The neutral copper interstitial in ZrCl$_{2}$I$_{2}$ in P2/c (30-atom supercell, referenced to the pure elements) was studied in r²SCAN+D3(BJ)-ATM (remark: doubtful: it includes the strain energy of another functional's geometry), where its formation energy equals 1.06 eV.